First-principles data

Zr6AuC4 [Cmcm] was studied in r2SCAN, where its total DOS at the Fermi energy calculated with SOC equals 0.35 per eV per atom.
sodium copper plutonium selenide (Na<sub>2</sub>Cu<sub>2</sub>PuSe<sub>4</sub>) [C2/m, No. 12] was studied in r2SCAN, where its total DOS at the Fermi energy calculated with SOC equals 0.44 per eV per atom.
Within r2SCAN, sodium mercury sulfide (Na<sub>5</sub>HgS<sub>3</sub>) [C2/c, No. 15] is found to have a total DOS at the Fermi energy calculated with SOC of 0.05 per eV per atom.
PaHSe [P-6m2, No. 187] was studied in r2SCAN, where its total DOS at the Fermi energy calculated with SOC equals 0.28 per eV per atom.
TiCrIr2B2 [P-62m] was studied in r2SCAN, where its total DOS at the Fermi energy calculated with SOC equals 0.32 per eV per atom and its cohesion energy calculated with SO coupling equals 6.21 eV atom⁻¹.
Within r2SCAN, Ta3B4 [Immm] is found to have a total DOS at the Fermi energy calculated with SOC of 0.24 per eV per atom and a cohesion energy calculated with SO coupling of 7.58 eV atom⁻¹.
silver plutonium fluoride (AgPu<sub>2</sub>F<sub>8</sub>) [C2/m, No. 12] was studied in r2SCAN, where its total DOS at the Fermi energy calculated with SOC equals 0.87 per eV per atom.
Ta6NbMo5 [Cmmm] was studied in r2SCAN, where its total DOS at the Fermi energy calculated with SOC equals 0.83 per eV per atom.
Pt<sub>3</sub>Ag<sub>7</sub> intermetallic [Amm2, No. 38] was studied in r2SCAN, where its total DOS at the Fermi energy calculated with SOC equals 0.32 per eV per atom.
Y3Co2Sn4 [C2/m] was studied in r2SCAN, where its total DOS at the Fermi energy calculated with SOC equals 0.46 per eV per atom.
Cu<sub>2</sub>CdGeTe<sub>2</sub>Se<sub>2</sub> [Fmm2, No. 42] was studied in r²SCAN+rVV10, where its total DOS at the Fermi energy calculated with SOC equals 0.008 per eV per atom.
Within r2SCAN, titanium antimonide (Ti<sub>2</sub>Sb) [Pnma, No. 62] is found to have a total DOS at the Fermi energy calculated with SOC of 0.74 per eV per atom.
hafnium tantalum silicide (HfTa<sub>2</sub>Si<sub>2</sub>) [P4/mbm, No. 127] was studied in r2SCAN, where its total DOS at the Fermi energy calculated with SOC equals 0.21 per eV per atom and its cohesion energy calculated with SO coupling equals 6.77 eV atom⁻¹.
Within r2SCAN, tungsten aluminum germanide (WAlGe) [Fdd2, No. 43] is found to have a total DOS at the Fermi energy calculated with SOC of 0.45 per eV per atom.
yttrium gold germanide (Y<sub>3</sub>AuGe<sub>3</sub>) [C2/m, No. 12] was studied in r2SCAN, where its total DOS at the Fermi energy calculated with SOC equals 0.30 per eV per atom.
magnesium iron iridium boride (Mg<sub>2</sub>FeIr<sub>5</sub>B<sub>2</sub>) [P4/mbm, No. 127] was studied in r2SCAN, where its total DOS at the Fermi energy calculated with SOC equals 0.27 per eV per atom and its cohesion energy calculated with SO coupling equals 5.71 eV atom⁻¹.